DFT results

Formula & Space group & Functional & Electron DOS effective mass [m_e] & Effective density of states in the conduction band at 300 K [cm⁻³] & Energy offset of the second conduction band from the first [eV] & Effective mass of a hole (m*_h) [m_e] & Density-of-states mass m_d* for holes [m_e] & Effective density of states in the valence band at 300 K [cm⁻³] \\
\hline
Cs2SeI6 & Fm-3m & r2SCAN+rVV10 & 0.61 & 1.2e+19 & 1.33 & 1.1 & 4.2 & 2.2e+20 \\